Simulation summary

Crystal & Symmetry & Functional & Result & measured \\
\hline
CdZn$_4$Te$_4$S & I$\bar{4}$ & DFT (r2SCAN) & shear modulus 24 GPa; Young's modulus 62 GPa & - \\
AgS2O7 & P-1 & DFT (r2SCAN) & shear modulus 10.2 GPa; Young's modulus 27.7 GPa; Poisson ratio 0.35; density 3.09 g/cm³; hydrostatic bulk modulus 26.8 GPa; universal anisotropy index 3.2 & - \\
KNiGa2(PO4)3·2H2O & C2/c & r²SCAN+U & shear modulus 34.9 GPa; Young's modulus 90.9 GPa; Poisson ratio 0.30; density 3.28 g/cm³; hydrostatic bulk modulus 76.3 GPa; universal anisotropy index 0.54 & KNiGa2(PO4)3(H2O)2 (monoclinic): density = 3.286 g/cm³ (150 K, calculated from X-ray cell) \\
Sr$_2$MnSi$_2$O$_7$ & P$\bar{4}$2$_1$m & r²SCAN+U & shear modulus 38.6 GPa; Young's modulus 101 GPa; Poisson ratio 0.31; density 3.87 g/cm³; hydrostatic bulk modulus 90.6 GPa; universal anisotropy index 0.15 & - \\
Ti3Ni2Ir2 & C2/m & DFT (r2SCAN) & shear modulus 70.3 GPa; Young's modulus 190 GPa; Poisson ratio 0.35; density 11.1 g/cm³; hydrostatic bulk modulus 210 GPa; universal anisotropy index 1.1 & - \\
lanthanum cobalt silicide (La$_2$Co$_2$Si) & C2/c & DFT (r2SCAN) & shear modulus 25.7 GPa; Young's modulus 69.4 GPa; Poisson ratio 0.35; density 7.17 g/cm³; hydrostatic bulk modulus 72.4 GPa; universal anisotropy index 1.5 & - \\
Nb-Mo-Ru compound Nb$_3$MoRu & Cmcm & DFT (r2SCAN) & shear modulus 97.9 GPa; Young's modulus 257 GPa; Poisson ratio 0.31; density 9.53 g/cm³; hydrostatic bulk modulus 227 GPa; universal anisotropy index 0.25 & - \\
potassium tin selenide (K$_2$SnSe$_3$) & Cmce & r²SCAN+rVV10 & shear modulus 13 GPa; Young's modulus 32 GPa & - \\
Nd3MnAlS7 & P63 & DFT (r2SCAN) & shear modulus 32.2 GPa; Young's modulus 82.2 GPa; Poisson ratio 0.28; density 4.60 g/cm³; hydrostatic bulk modulus 61.1 GPa; universal anisotropy index 0.77 & - \\
barium nickel iridium silicide (Ba$_2$NiIrSi$_2$) & P$\bar{4}$m2 & r²SCAN+rVV10 & shear modulus 17.1 GPa; Young's modulus 43.4 GPa; Poisson ratio 0.27; density 6.03 g/cm³; hydrostatic bulk modulus 29.0 GPa; universal anisotropy index 4.6 & - \\
CuZnP$_2$O$_7$ & P$\bar{1}$ & DFT (r2SCAN) & shear modulus 53.4 GPa; Young's modulus 141 GPa; Poisson ratio 0.31; density 4.23 g/cm³; hydrostatic bulk modulus 115 GPa; universal anisotropy index 1.2 & - \\
Ta-V-Mo-Ir compound TaVMoIr & F$\bar{4}$3m & DFT (r2SCAN) & shear modulus 112 GPa; Young's modulus 294 GPa; Poisson ratio 0.31; density 14.2 g/cm³; hydrostatic bulk modulus 255 GPa; universal anisotropy index 0.04 & - \\